CrPd₆Au₅ (Immm, no. 71) | r2SCAN meta-GGA | formation enthalpy: -0.13 eV/atom